Simulation summary

DFT-r2SCAN run on Sr-Ca-Cu compound SrCa2Cu9 (R-3m, no. 166) finished: minimum Cu–Cu interatomic distance = 2.50 Å, nearest-neighbour Sr–Cu distance = 3.02 Å, nearest-neighbour Ca–Cu distance = 3.03 Å
r²SCAN+rVV10 run on CsKNa2I4 (cesium potassium sodium iodide) (P2/m, no. 10) finished: 5p-projected electron count per Cs site in the occupied bands = 6.0, VBM-referenced center of mass of the occupied Cs 5p partial DOS = -6.98 eV, 3p-projected electron count per K site in the occupied bands = 6.0, VBM-referenced center of mass of the occupied K 3p partial DOS = -12.68 eV, 5p-projected electron count per I site in the occupied bands = 5.7, VBM-referenced center of mass of the occupied I 5p partial DOS = -0.73 eV
DFT-r2SCAN run on B3Ba4KO9 (Ama2, no. 40) finished: E(VB) − E(VB−1) = 0.00 eV
AM05 run on La-Fe-Sn compound LaFeSn3 (I4mm, no. 107), nickel replacing iron, sublattice concentration 1/5 finished: N(E) within ~0.4 eV of E_F = 0.548 states/eV per atom
r²SCAN+SOC run on BaCa2F7 (C2/m) finished: magnetocrystalline anisotropy coefficient = 0.022 MJ/m³, anisotropy energy E_ani = 0.020 meV per magnetic atom, magnetization due to electron spin = 0.08 T
r²SCAN+rVV10 run on Mo2N (001) grown on Cs2P3 (001) finished: shortest distance across the interface = 3.38 Å, interface dipole barrier = 2.26 eV
r²SCAN+U run on Cr5O24P6Zn2 (P-1, no. 2) finished: K_0 = 146 GPa
DFT-r2SCAN run on Zr-Ta-Ga compound ZrTa2Ga2 (P4/mbm, no. 127) finished: intraband plasma frequency = 4.34 eV, RMS Fermi velocity = 4.86 ×10⁵ m/s, electrical resistivity times electron MFP = 13.1 ×10⁻¹⁶ Ω m², lowest plasma frequency ω_p = 3.35 eV, plasma frequency along the direction where it is highest = 5.84 eV, ρ × λ (best axis) = 7.47 ×10⁻¹⁶ Ω m²
r²SCAN+rVV10 run on BaLaAlSe4 (barium lanthanum aluminum selenide) (P21/m, no. 11) (remark: has imaginary modes; without LO-TO splitting) finished: highest-frequency Γ mode without LO–TO splitting = 401 cm⁻¹
DFT-r2SCAN run on Si, complex of zinc on a lattice site and phosphorus on a lattice site finished: charge-state transition level (0/-1) referenced to the VBM = 0.17 eV
r²SCAN+rVV10 shifted to the HSE06 gap run on Y2SnI2 (yttrium tin iodide) (P-3m1, no. 164) finished: ordinary refractive index at 589 nm = 1.53, refractive index along the c axis at 589 nm = 3.35
DFT-r2SCAN run on Zr2FeZn (P4/mmm) finished: volume-normalized absorption cross section of a small nanosphere in water (400–700 nm) = 13 μm²/μm³, volume-normalized absorption cross section of a small nanosphere in water (700–1350 nm) = 5.7 μm²/μm³
r²SCAN with HSE06 band edges run on OSZn2 (I-42d, no. 122), oxygen self-interstitial, in the growth environment that most promotes this defect finished: defect formation energy at the valence band maximum (q = +2) = 1.76 eV, defect formation energy at the valence band maximum (q = +1) = 1.28 eV, defect formation energy at the valence band maximum (q = 0) = 1.93 eV, defect formation energy at the valence band maximum (q = -1) = 5.04 eV, defect formation energy at the valence band maximum (q = -2) = 7.16 eV
DFT-PBEsol run on CaIn2SnBi2 (Pmc21), (010) surface, 10.7 Å film finished: N(E) within ~0.2 eV of E_F = 0.376 states/eV per atom
DFT-HSE06 run on SrAg2F6 (strontium silver fluoride) (Cmcm, no. 63) finished: calculated smallest direct gap = 2.98 eV
GAM run on InSb3Te4Y8 (R-3m, no. 166) finished: N(E) within ~0.4 eV of E_F = 0.387 states/eV per atom